DFT results

the (110) TiSn2O4 surface (space group #135) (Sn-terminated, with O beneath) was studied in DFT-r2SCAN, where its vertical relaxation of surface tin (negative towards the centre of the slab) equals -0.47 Å.
the (11-20) KZnAs surface (space group #194) (KZnAs-terminated, with KZnAs beneath) was studied in r2SCAN+rVV10, where its vertical relaxation of surface potassium (negative towards the centre of the slab) equals 0.27 Å, its vertical relaxation of surface zinc (negative towards the centre of the slab) equals -0.54 Å and its vertical relaxation of surface arsenic (negative towards the centre of the slab) equals 0.18 Å.
The (010) facet of AgMoO2(PO4) (space group #14) (Ag-terminated, with O and AgO beneath) was studied in DFT-r2SCAN, where its vertical relaxation of surface silver (negative towards the centre of the slab) equals -0.84 Å.
the (001) YB2C2 surface (space group #127) (terminated by a half-occupied layer of Y, with B2C2 beneath) was studied in DFT-r2SCAN, where its vertical relaxation of surface yttrium (negative towards the centre of the slab) equals -0.15 Å.
The (010) surface of Mn2CoSn3 (space group Cmmm) (ending in half a plane of CoSn over Sn) was studied in DFT-r2SCAN, where its vertical relaxation of surface tin (negative towards the centre of the slab) equals 0.09 Å and its vertical relaxation of surface cobalt (negative towards the centre of the slab) equals -0.25 Å.
the (121) Ba7Ge6 surface (space group #62) (terminated by Ba (out of BaGe), with Ba, a half-occupied layer of Ba4Ge4, Ba3Ge, Ge, Ge (out of BaGe) and Ba beneath) was studied in DFT-r2SCAN, where its vertical relaxation of surface barium (negative towards the centre of the slab) equals -0.11 Å.
the (100) ErPdSn surface (space group #62) (Er-terminated, with PdSn beneath) was studied in DFT-r2SCAN, where its vertical relaxation of surface erbium (negative towards the centre of the slab) equals -0.37 Å.
The (001) facet of niobium(IV) chloride (NbCl4) (space group #12) (terminated by 2 Cl, with Cl beneath) was studied in r2SCAN+rVV10, where its vertical relaxation of surface chlorine (negative towards the centre of the slab) equals 0.02 Å.
Within DFT-r2SCAN, the (10-14) surface of NaNdS2 (space group R-3m) (ending in NaNdS2 over NaNdS2) is found to have a vertical relaxation of surface sulfur (negative towards the centre of the slab) of 0.00 Å, a vertical relaxation of surface sodium (negative towards the centre of the slab) of -0.04 Å and a vertical relaxation of surface neodymium (negative towards the centre of the slab) of -0.14 Å.
the (001) BaLaBi2S6 surface (space group #14) (terminated by Bi (out of BiS), with S, S (out of BiS), Ba, S, LaS, S, Bi, S, S, Bi, S, LaS, S, Ba and BiS beneath) was studied in r2SCAN+rVV10, where its vertical relaxation of surface bismuth (negative towards the centre of the slab) equals 0.05 Å.
Within DFT-r2SCAN, the (001) Ca2In9Ga surface (space group #123) (terminated by a half-occupied layer of InGa, with 2 In beneath) is found to have a vertical relaxation of surface indium (negative towards the centre of the slab) of 0.18 Å and a vertical relaxation of surface gallium (negative towards the centre of the slab) of -0.69 Å.
Within DFT-r2SCAN, the (11-2) La11V4O26 surface (space group #2) (terminated by O (out of 6 O), with 5 O (out of 6 O) and 2 O beneath) is found to have a vertical relaxation of surface oxygen (negative towards the centre of the slab) of -0.46 Å.